Cs3RbRhO4 in Cm was studied in PET-OMat-S (machine-learned potential), where its unit cell volume (Z = 2) equals 447.9 Å³.

monoclinic Fe7Ni3 in C2/m was studied in EAM (force field), where its unit cell volume equals 230.4 Å³ and its number of formula units Z equals 2.

Nb6MoW5 in Imm2 was studied in PET-MAD-S 1.6 (machine-learned potential), where its unit cell volume (24 atoms) equals 405.8 Å³.

Within PBE, Ba2TiTaO6 in P4/mmm is found to have a unit cell volume (Z = 1) of 135.6 Å³.

graphite (C) in P63/mmc was studied in GFN1-xTB (tight binding), where its unit cell volume equals 34.18 Å³, its number of atoms in the cell equals 4 and its volume per atom equals 8.545 Å³.

Within LAK, MoCrAl in I4mm is found to have a unit cell volume of 86.50 Å³, a number of formula units Z of 2 and a volume per atom of 14.42 Å³.

Within r2SCAN+rVV10, monoclinic PbAs2Te4 in C2/c is found to have a unit cell volume of 903.3 Å³ and a number of atoms in the cell of 28.

Within PBEsol, WMoGe4 in P4/mmm is found to have a unit cell volume (6 atoms) of 89.24 Å³.

Within PBEsol, monoclinic MgCdZn2Te4 in Cm is found to have a unit cell volume of 491.5 Å³ and a number of formula units Z of 2.

Within r2SCAN, tetragonal Ba2Sr2Ga12Al3In in I4mm is found to have a unit cell volume of 897.8 Å³ and a number of formula units Z of 2.

Within r2SCAN, Ni3PdInBi in P-6m2 is found to have a unit cell volume of 92.85 Å³ and a number of atoms in the cell of 6.

orthorhombic Sc6Ir2Al in Immm was studied in r2SCAN, where its unit cell volume equals 751.0 Å³ and its number of formula units Z equals 4.

hexagonal LaTe in P63/mmc was studied in LDA, where its unit cell volume (4 atoms) equals 130.8 Å³ and its volume per atom equals 32.70 Å³.

Within r2SCAN, HfSnO4 in Pmn21 is found to have a unit cell volume of 122.2 Å³ and a number of atoms in the cell of 12.

monoclinic NaB3O5 in P21/c was studied in LDA, where its unit cell volume equals 1146 Å³ and its number of formula units Z equals 12.

IrPt2Sn in P4/mmm was studied in PBEsol, where its unit cell volume (4 atoms) equals 63.02 Å³.

trigonal TiO2 in P3221 was studied in PET-MAD-S 1.6 (machine-learned potential), where its unit cell volume (9 atoms) equals 177.7 Å³ and its volume per atom equals 19.75 Å³.

Mn2B in I4/mcm was studied in r2SCAN, where its unit cell volume (Z = 4) equals 102.6 Å³.

Within PET-OMat-S (machine-learned potential), RhCo in R-3m is found to have a unit cell volume (hexagonal axes) of 76.38 Å³ and a number of atoms in the cell of 6.

Within r2SCAN, orthorhombic CoGaAl in Pnma is found to have a unit cell volume (12 atoms) of 176.2 Å³.

Within r2SCAN, orthorhombic Sr3Pd2Zn in Pnma is found to have a unit cell volume (24 atoms) of 694.1 Å³.

Cs2MoF6 in P-3m1 was studied in r2SCAN+U, where its unit cell volume equals 171.4 Å³ and its number of formula units Z equals 1.

Within LDA, cubic Au3NbTe4 in P-43m is found to have a unit cell volume of 228.9 Å³ and a number of atoms in the cell of 8.

Within r2SCAN, tetragonal Li2CdTiO4 in P4122 is found to have a unit cell volume (Z = 4) of 321.3 Å³.

Within r2SCAN, tetragonal V2Rh3In in P4/mmm is found to have a unit cell volume of 87.60 Å³ and a number of formula units Z of 1.

Within mBEEF, HfTi2NbN4 in P3m1 is found to have a unit cell volume (Z = 1) of 81.55 Å³.

Within PBEsol, tetragonal Fe6GeSn in P4/mmm is found to have a unit cell volume of 96.52 Å³, a number of formula units Z of 1 and a volume per atom of 12.07 Å³.

cubic MgLaYAl in F-43m was studied in r2SCAN, where its unit cell volume (Z = 4) equals 432.4 Å³.

Within r2SCAN, trigonal Nb3In2C2 in P-3m1 is found to have a unit cell volume (7 atoms) of 111.0 Å³.

Within PBE, Sb2O3 in P-3m1 is found to have a unit cell volume (5 atoms) of 74.34 Å³ and a volume per atom of 14.87 Å³.

KBa4PbGe2 in I4/mcm was studied in r2SCAN, where its unit cell volume (Z = 4) equals 1310 Å³.

Within rev-vdW-DF2, MnPS3 in C2/m is found to have a unit cell volume (20 atoms) of 398.6 Å³ and a volume per atom of 19.93 Å³.